First-principles data

BaHoCo4O7 (space group No. 36)
functional: DFT (r2SCAN)
Curie–Weiss temperature excluding 4f moments: -385 K